Simulation summary

At the r²SCAN level, GdAu (space group Pm-3m) shows a B_0 of 89 GPa.
At the PET-OMAD-S (machine-learned potential) level, V₄ZnC₂P (space group P6̄m2, #187) shows a B_0 of 178 GPa.
According to r²SCAN, La₃Cu₇Zn₂ (space group R3̄m, #166) has a B_0 of 82 GPa.
At the PBEsol level, Zn₃STe₂ (space group Cmc2₁, #36) shows a B_0 of 58 GPa.
According to r²SCAN, Zr₄CuGa (space group I422, #97) has a B_0 of 113 GPa.
At the r²SCAN level, Sr4Cu2O7 (space group P21/c) shows a B_0 of 106 GPa.
At the r²SCAN level, Co2ZrAl (space group Fm-3m) shows a B_0 of 150 GPa.
According to PBEsol, Rh4Zn3Al (space group Im-3m) has a B_0 of 205 GPa.